We ran r²SCAN linear response on monoclinic VOF (vanadium(III) oxyfluoride) (space group P21/c, #14) (transition: Néel) and found that its θCW (linear response) is -82 K. Experimentally, VOF (rutile, P42/mnm) has a Curie-Weiss temperature of -10 K. We ran r²SCAN linear response on rhombohedral Ba2TiReO6 (space group R-3m, #166) (transition: Néel) and found that its θCW (linear response) is -1364 K, its spin-wave bandwidth (linear response) is 196 meV and its spin-wave velocity (linear response) is 77.4 km/s. We ran r²SCAN linear response on Co2PtS3 (space group P-4m2) (transition: Néel) and found that its θCW (linear response) is -598 K. We ran r²SCAN linear response on tetragonal Rb2NiPdF6 (space group P4/mmm, #123) and found that its θCW (linear response) is -626 K. When Mn4O5 (space group P21/m) (transition: Curie) is calculated with r²SCAN linear response, the θCW (linear response) is -423 K. We ran r²SCAN linear response on Sr3Os2Tc2O12 (space group C2) (transition: Curie) and found that its θCW (linear response) is -873 K and its spin-wave bandwidth (linear response) is 288 meV. When orthorhombic Ba3Fe8Ge2As6 (space group Amm2, #38) (transition: Néel) is calculated with r²SCAN linear response, the θCW (linear response) is -1522 K, the spin-wave bandwidth (linear response) is 350 meV and the spin-wave velocity (linear response) is 80.8 km/s. When rhombohedral TiVF6 (space group R-3, #148) (transition: Curie) is calculated with r²SCAN linear response, the θCW (linear response) is -131 K, the spin-wave bandwidth (linear response) is 816 meV and the spin-wave stiffness D from linear response is 134 meV Å². We ran r²SCAN linear response on rhombohedral Fe8As (space group R-3, #148) (transition: Curie) and found that its θCW (linear response) is 2150 K, its spin-wave bandwidth (linear response) is 915 meV and its spin-wave stiffness D from linear response is 376 meV Å². When cubic Co2TiSi (space group Fm-3m, #225) (transition: Curie) is calculated with PBE linear response, the θCW (linear response) is 696 K and the spin-wave bandwidth (linear response) is 914 meV. When tetragonal Mn2Co5Sb (space group P4/mmm, #123) (transition: Curie) is calculated with PBE linear response, the θCW (linear response) is 1038 K and the spin-wave bandwidth (linear response) is 883 meV. When monoclinic ordered W0.6Mo0.4Cl3 (space group C2/m, #12) is calculated with r²SCAN linear response, the θCW (linear response) is -446 K. When monoclinic FeThI5Br (space group Cc, #9) (transition: Néel) is calculated with r²SCAN linear response, the θCW (linear response) is -5 K. When orthorhombic CoPd2 (space group Immm, #71) (transition: Curie) is calculated with r²SCAN linear response, the θCW (linear response) is 1034 K, the spin-wave bandwidth (linear response) is 264 meV and the spin-wave stiffness D from linear response is 704 meV Å². When monoclinic Cs2FeO(PO4) (space group Cc, #9) (transition: Néel) is calculated with r²SCAN linear response, the θCW (linear response) is -1039 K, the spin-wave bandwidth (linear response) is 119 meV and the spin-wave velocity (linear response) is 56.4 km/s. We ran r²SCAN linear response on trigonal SrMn2P2 (space group P-3m1, #164) and found that its θCW (linear response) is -2055 K. When triclinic MnTcO3 (space group P-1, #2) is calculated with r²SCAN linear response, the θCW (linear response) is -660 K. When triclinic VTcCl6 (space group P-1, #2) (transition: Néel) is calculated with r²SCAN linear response, the θCW (linear response) is -365 K, the spin-wave bandwidth (linear response) is 54 meV and the spin-wave velocity (linear response) is 20.5 km/s.